Computed values

formula & symmetry & functional & result \\
\hline
CrVO3 & R-3 & r2SCAN+U & C$_V$ at 50 K 4.0 J/(mol K); C$_V$ at 100 K 23.5 J/(mol K); C$_V$ at 200 K 66.0 J/(mol K); C$_V$ at 298 K 90.5 J/(mol K); C$_V$ at 600 K 114.5 J/(mol K); C$_V$ at 1000 K 121.0 J/(mol K) \\
In$_3$Ni$_{12}$Ta & P4/mmm & r²SCAN & energy above the hull (EAH) 35 meV per atom; cohesive energy (E$_{coh}$) 4.58 eV/atom; Fermi-level density of states 0.54 per eV per atom; γ$_{bare}$ 20.5 mJ/(mol K²); volumetric mass density 10.25 g/cc; heat of formation with spin-orbit effects included -0.143 eV/atom \\
W$_2$Si & I4/mcm & r²SCAN & energy above the hull (EAH) 21 meV per atom; cohesive energy (E$_{coh}$) 7.00 eV/atom; Fermi-level density of states 0.54 per eV per atom; γ$_{bare}$ 3.81 mJ/(mol K²); volumetric mass density 15.2 g/cc; heat of formation with spin-orbit effects included -0.117 eV/atom \\
AlMnYO$_5$ & Pbam & r2SCAN+U & entropy of lattice vibrations at 50 K 3.2 J/(mol K); entropy of lattice vibrations at 100 K 18.4 J/(mol K); entropy of lattice vibrations at 200 K 65.6 J/(mol K); entropy of lattice vibrations at 298 K 113.6 J/(mol K); entropy of lattice vibrations at 600 K 228.0 J/(mol K); entropy of lattice vibrations at 1000 K 323.2 J/(mol K) \\